tetragonal Ta₃Mn₃C (I4₁md, No. 109); DFT (r2SCAN); E_hull: 20 meV/atom; cohesive energy per atom: 6.20 eV per atom; total DOS at the Fermi energy: 0.37 per eV per atom; Sommerfeld parameter γ from the bare DOS at EF: 6.16 mJ/(mol K²); mass density: 12.21 g cm⁻³; E_form (SOC): -0.323 eV per atom
Ti2TaGaC2 (P63/mmc); DFT (r2SCAN); E_hull: 0.0 meV/atom; cohesive energy per atom: 6.78 eV per atom; total DOS at the Fermi energy: 0.35 per eV per atom; Sommerfeld parameter γ from the bare DOS at EF: 4.98 mJ/(mol K²); mass density: 8.03 g cm⁻³; E_form (SOC): -0.877 eV per atom
orthorhombic Ca₂Fe₂O₇ (Imma, No. 74); r2SCAN+U; E_hull: 135 meV/atom; total DOS at the Fermi energy: 0.17 per eV per atom; Sommerfeld parameter γ from the bare DOS at EF: 4.3 mJ/(mol K²); mass density: 4.16 g cm⁻³
trigonal Sc₃RuZn₈ (P3m1, No. 156); DFT (r2SCAN); E_hull: 29 meV/atom; cohesive energy per atom: 2.88 eV per atom; total DOS at the Fermi energy: 0.55 per eV per atom; Sommerfeld parameter γ from the bare DOS at EF: 15.5 mJ/(mol K²); mass density: 6.77 g cm⁻³
monoclinic Cu₅Al (C2/m, No. 12); DFT (r2SCAN); E_hull: 8 meV/atom; cohesive energy per atom: 3.97 eV per atom; total DOS at the Fermi energy: 0.28 per eV per atom; Sommerfeld parameter γ from the bare DOS at EF: 3.96 mJ/(mol K²); mass density: 8.04 g cm⁻³
trigonal Hf₂Ni₆Al (P3̄m1, No. 164); DFT (r2SCAN); E_hull: 94 meV/atom; cohesive energy per atom: 5.38 eV per atom; total DOS at the Fermi energy: 0.43 per eV per atom; Sommerfeld parameter γ from the bare DOS at EF: 9.09 mJ/(mol K²); mass density: 10.39 g cm⁻³; E_form (SOC): -0.462 eV per atom
Sr5MgGa4 (P4/mmm); DFT (r2SCAN); E_hull: 103 meV/atom; cohesive energy per atom: 2.53 eV per atom; total DOS at the Fermi energy: 0.58 per eV per atom; Sommerfeld parameter γ from the bare DOS at EF: 13.8 mJ/(mol K²); mass density: 4.02 g cm⁻³
Ca3Mg2Al7 (R-3m); DFT (r2SCAN); E_hull: 22 meV/atom; cohesive energy per atom: 3.15 eV per atom; total DOS at the Fermi energy: 0.39 per eV per atom; Sommerfeld parameter γ from the bare DOS at EF: 11.2 mJ/(mol K²); mass density: 2.32 g cm⁻³
orthorhombic NiPdB (Fdd2, No. 43); DFT (r2SCAN); E_hull: 67 meV/atom; cohesive energy per atom: 5.20 eV per atom; total DOS at the Fermi energy: 0.39 per eV per atom; Sommerfeld parameter γ from the bare DOS at EF: 2.76 mJ/(mol K²); mass density: 9.02 g cm⁻³
tetragonal ScMn₂Ni₉ (P4/mmm, No. 123); DFT (r2SCAN); E_hull: 30 meV/atom; cohesive energy per atom: 4.60 eV per atom; total DOS at the Fermi energy: 0.56 per eV per atom; Sommerfeld parameter γ from the bare DOS at EF: 16.0 mJ/(mol K²); mass density: 8.16 g cm⁻³
monoclinic Sr₂InZrO₆ (P2₁/c, No. 14); DFT (r2SCAN); E_hull: 106 meV/atom; cohesive energy per atom: 5.66 eV per atom; total DOS at the Fermi energy: 0.66 per eV per atom; Sommerfeld parameter γ from the bare DOS at EF: 15.5 mJ/(mol K²); mass density: 5.64 g cm⁻³
rhombohedral NiIr₃ (R3̄m, No. 166); DFT (r2SCAN); E_hull: 32 meV/atom; cohesive energy per atom: 6.48 eV per atom; total DOS at the Fermi energy: 0.99 per eV per atom; Sommerfeld parameter γ from the bare DOS at EF: 9.32 mJ/(mol K²); mass density: 19.61 g cm⁻³; E_form (SOC): 0.015 eV per atom
Sr2Mg12Zn7 (P-6); DFT (r2SCAN); E_hull: 23 meV/atom; cohesive energy per atom: 1.75 eV per atom; total DOS at the Fermi energy: 0.41 per eV per atom; Sommerfeld parameter γ from the bare DOS at EF: 20.4 mJ/(mol K²); mass density: 3.33 g cm⁻³
SmNiGa (Pnma); DFT (r2SCAN); E_hull: 0.0 meV/atom; total DOS at the Fermi energy: 0.59 per eV per atom; Sommerfeld parameter γ from the bare DOS at EF: 4.17 mJ/(mol K²); mass density: 8.36 g cm⁻³
cubic LiCu₂Ge (Fm3̄m, No. 225); DFT (r2SCAN); E_hull: 16 meV/atom; cohesive energy per atom: 3.48 eV per atom; total DOS at the Fermi energy: 0.23 per eV per atom; Sommerfeld parameter γ from the bare DOS at EF: 2.12 mJ/(mol K²); mass density: 6.91 g cm⁻³
tetragonal Sc₉MgZr₂ (P4/mmm, No. 123); DFT (r2SCAN); E_hull: 66 meV/atom; cohesive energy per atom: 4.06 eV per atom; total DOS at the Fermi energy: 1.12 per eV per atom; Sommerfeld parameter γ from the bare DOS at EF: 31.6 mJ/(mol K²); mass density: 3.46 g cm⁻³